First-principles data

* MoAl<sub>6</sub>Cd<sub>4</sub>O<sub>16</sub> [I-43m, cubic]: r2SCAN meta-GGA electric field gradient V<sub>zz</sub> at Mo 0.00 ×10²¹ V/m²
* ordered Mg<sub>0.6</sub>Hg<sub>0.4</sub>Se [I-4m2, tetragonal]: r2SCAN meta-GGA B<sub>0</sub> 50 GPa
* Ni<sub>3</sub>BaSi<sub>2</sub> [C2/m, monoclinic]: r2SCAN meta-GGA bare intraband plasma frequency ħω_p 3.07 eV, minimum unscreened ħω_p over polarizations 1.96 eV, position of the lowest plasmon resonance 12.51 eV, plasmonic quality factor −ε<sub>1</sub>/ε<sub>2</sub> at 633 nm 0.40, fraction of incident sunlight absorbed by an opaque specimen 42 %, daylight transmission at 10 nm thickness 39 %
* Tl2TcCl4F2 [C2/m]: r2SCAN+rVV10 electron m* (∥ b) 1.3 m_0, electron effective mass at 17° from the a axis 7.6 m_0, m<sub>e</sub>* (17° from c*) 27 m_0
* Ga<sub>3</sub>Zn<sub>2</sub>Ge<sub>5</sub> [Pmma, orthorhombic]: r2SCAN meta-GGA net magnetic moment μ 0.00 Bohr magnetons per atom
* Cd<sub>2</sub>Hg<sub>2</sub>MgSe<sub>5</sub> [I-4m2, tetragonal], H<sub>i</sub>: the study of a defect in HSE06 (with r2SCAN+rVV10's lattice and size correction) HSE06 formation energy of H_i⁺ at the VBM (H<sub>2</sub> gas reference) 0.41 eV
* In6MoO12 [R-3], Mo on In's site: HSE06 hybrid DFT (remark: further charges may be stable) trap level E<sub>t</sub> − E<sub>v</sub> (3+/2+) 2.64 eV, trap depth E<sub>c</sub> − E<sub>t</sub> (3+/2+) 1.03 eV, trap level E<sub>t</sub> − E<sub>v</sub> (2+/0) 3.07 eV, trap depth E<sub>c</sub> − E<sub>t</sub> (2+/0) 0.60 eV
* C<sub>8</sub>H<sub>18</sub>As<sub>2</sub>O<sub>4</sub> [C2/m, monoclinic]: HSE06+BSE E<sub>b</sub> (lowest direct exciton) 3.641 eV, energy of the first bright exciton 4.298 eV
* NaNbS2 [P63/mmc], holes: r2SCAN+SOC (remark: The undoped crystal's own electrons and holes change the coefficient by 10 μV/K or more up to 10¹⁹ per cm³ at 900 K, and the second set's often at heavier doping and lower temperature too. Those values hang on the gap, and on giving electrons and holes the same relaxation time. r2SCAN usually makes a gap too narrow. HSE06 gives these bands a gap of 1.12 eV) Seebeck coefficient α for a doping density of 1e+18/cm³ at 300 K 437 μV K⁻¹, Seebeck coefficient α for a doping density of 1e+19/cm³ at 300 K 243 μV K⁻¹, Seebeck coefficient α for a doping density of 1e+21/cm³ at 300 K 48 μV K⁻¹
* Mo<sub>2</sub>V<sub>2</sub>Ti [Cmcm, orthorhombic]: r2SCAN meta-GGA shortest V–Mo bond length 2.54 Å, shortest Ti–Mo bond length 2.62 Å
* Ti<sub>10</sub>C<sub>9</sub> [C2/c, monoclinic]: r2SCAN meta-GGA B<sub>0</sub> 235 GPa
* TbTeF [P2<sub>1</sub>3, cubic]: r2SCAN meta-GGA B<sub>0</sub> 63 GPa
* PuCoCdO<sub>6</sub> [P-31c, trigonal]: r2SCAN+U shortest Co–O bond length 1.91 Å, shortest Pu–O bond length 2.00 Å, shortest Cd–O bond length 2.29 Å
* V3C2 [P21/m]: r2SCAN meta-GGA interband ε<sub>2</sub> averaged over 800–2500 nm 39
* ordered ZnS<sub>0.8</sub>Te<sub>0.2</sub> [R3m, rhombohedral], P = 3 GPa: HSE06 hybrid DFT min. optical phonon freq. at Γ (imag. as negative) 36.28 cm^-1
* TaCa<sub>2</sub>TlO<sub>6</sub> [R3, rhombohedral]: r2SCAN meta-GGA E<sub>hull</sub> 32 meV atom⁻¹, cohesive energy of the solid 5.80 eV atom⁻¹, volumetric mass density 6.94 g/cc, formation energy per atom including spin-orbit coupling -2.660 eV atom⁻¹